Simulation summary

Task: estimate the r²SCAN+rVV10 result for Ba4SSe3 (space group R-3m, rhombohedral).
Answer: average vibrational frequency of the barium atoms 88 1/cm, average vibrational frequency of the selenium atoms 111 1/cm and average vibrational frequency of the sulfur atoms 170 1/cm